DFT results

- V2Si (Pnma), (100) surface, ending in Si over V: r²SCAN directionally averaged tensile surface stress 2.5 N/m
- Mn₃Ir(101̄1) surface (No. 194), 2 Mn termination above MnIr: r²SCAN directionally averaged tensile surface stress 1.8 N/m
- LaYCuSi₃(001) surface (No. 69), half a layer of La termination above 2 Si: r²SCAN directionally averaged tensile surface stress 1.3 N/m
- ordered Cd₀.₅Zn₀.₅S(102) surface (No. 122), S termination above Cd₂Zn₂S₂: r²SCAN directionally averaged tensile surface stress 0.1 N/m